Calculated properties

BaMgSb2 in P4/nmm / r2SCAN+rVV10 / absorptive part of the interband relative permittivity at 3 eV: 10 / absorptive part of the interband relative permittivity at 5 eV: 8.2
MgMnGeO4 in Pnma, #62 / HSE / max. atomic moment: 4.24 μB / saturation magnetic polarisation Js: 0.00 T / energy by which FM order is favored over the best competing order: -16 meV per magnetic atom
C15 MgCu2 / MS2 / formation enthalpy: -0.13 eV/atom [measured: formation enthalpy -33.9 kJ/mol (MgCu2 type (C15), 298 K)]
Ta3NbAu6 in Amm2 / GGA-PBEsol / density of states within about 0.4 eV of the Fermi energy: 0.670 states/eV per atom / G_VRH: 63.72 GPa / polycrystalline Young's modulus (Hill): 172.8 GPa / frequency of the highest optical mode at Γ in the computed cell: 196.4 cm⁻¹ / Nb2Au3–Ta2Au3 mixing energy (I4/mmm endmembers as reference): -0.942 meV atom⁻¹ / Hill-averaged Poisson ratio: 0.356
Sn-for-Ge/Si substitution at the Ti5Si3(0001)/Si0.5Ge0.5(111) heterointerface, 1.88 x 10^14 cm^-2 / r²SCAN (remark: another sort of site lies lower; an idealized interface; this method failed its lab check) / n-type SBH: 0.42 eV / Schottky barrier height for holes: 0.18 eV
Na2Bi4O7 in C2/c, #15 / HSE / theoretical electronic band gap: 3.79 eV
YAl2ScO6 in P1, #1 / HSE / theoretical electronic band gap: 5.52 eV
C24H40O2 in P-1 / r2SCAN+rVV10 shifted to the HSE06 gap / n∞: 1.64 / electronic dielectric constant: 2.68 / refractive index at 589 nm: 1.65 / optical anisotropy Δn in the long-wavelength limit: 0.111 / birefringence value (Δn) at λ = 589 nm: 0.125 / νd: 49